When Ge2N2O (phase not stated) is measured, the refractive index is 1.8 (film, GeO2 layer nitrided by long ammonia anneal). r2SCAN meta-GGA gives orthorhombic Ge₂N₂O (Cmc2₁) (uniaxial [010] strain of +3%) a softest optical mode frequency at q = 0 (negative if unstable) of 143.5 1/cm, a mean clamped-ion dielectric constant of 3.832 and a mean long-wavelength refractive index of 1.957.

PBEsol+DMFT at 600 K with a fixed double counting gives tetragonal Co₃NiPdPtCu₄ (P4/mmm) (double counting: fixed, bands: pbesol, kelvin: 600) a magnetic-ion character at the poorer band edge in DMFT, set to 0 if gapless or if a wide band determines the gap of 0.00 %.

r2SCAN+rVV10 with HSE06 band edges predicts that a cubic Al(111)/hexagonal MgTe(112̄0) stack (remark: this method failed a lab check: a barrier's change between two metals on one substrate) has a Schottky barrier Φn of 1.47 eV and a Schottky barrier Φp of 1.64 eV.

r2SCAN+rVV10 with HSE06 band edges gives antisite zinc on the tellurium sublattice (Zn_Te) in tetragonal zinc beryllium telluride (Zn₃BeTe₄) (I4̄2m) (optimal growth conditions for forming the defect) a formation energy (charge -4, Fermi level at VBM) of 12.68 eV.

r2SCAN+rVV10 shifted to the HSE06 gap predicts that trigonal RbZnSbBr₆ (P312) has an absorption threshold for vertical transitions at α = 1 μm⁻¹ of 3.72 eV, a theoretical onset energy in excess of the band gap Eg of 0.00 eV, an absorption threshold for vertical transitions at α = 10 μm⁻¹ of 3.83 eV, an absorption coefficient at 589 nm from direct transitions of 0.00 per μm and a maximum theoretical PV efficiency for a 0.5-micrometer-thick absorber (direct absorption only) of 0.5 %.

r2SCAN meta-GGA predicts that La3InO3 (C2/m) has a reflectivity for light of wavelength 450 nm of 32 %, a reflectivity for light of wavelength 550 nm of 32 %, a reflectivity for light of wavelength 633 nm of 40 % and a reflectivity for light of wavelength 650 nm of 41 %.

r2SCAN + spin-orbit coupling gives cubic Ba₂AgBi intermetallic (Fm3̄m) (remark: The undoped crystal's own electrons and holes change the coefficient by 10 μV/K or more up to 10¹⁸ per cm³ at 300 K, up to 10¹⁹ at 600 K and up to 10²⁰ at 900 K, and the second set's often at heavier doping and lower temperature too. Those values, of which some even have their sign reversed, hang on the gap, and on giving electrons and holes the same relaxation time. r2SCAN usually makes a gap too narrow. HSE06 gives these bands a gap of 0.23 eV) an undoped conductivity σ divided by scattering time τ at 300 K of 0.086 ×10¹⁸ per Ω m s, an undoped conductivity σ divided by scattering time τ at 600 K of 2.0 ×10¹⁸ per Ω m s and an undoped conductivity σ divided by scattering time τ at 900 K of 7.2 ×10¹⁸ per Ω m s.

r2SCAN meta-GGA predicts that trigonal Ir₂Al₃ intermetallic (P3̄m1) has an absorption cross section per unit volume of a small sphere in water from 400 to 700 nm of 26 μm²/μm³ and an absorption cross section per unit volume of a small sphere in water from 700 to 1350 nm of 6.0 μm²/μm³.